Nb6Mo5Ga in Immm by r²SCAN -> distance to the convex hull 41 meV/atom, cohesive energy 5.96 eV per atom, DOS at E$_F$ 0.56 per eV per atom, γ$_{bare}$ 15.8 mJ/(mol K²), density 9.18 g/cm3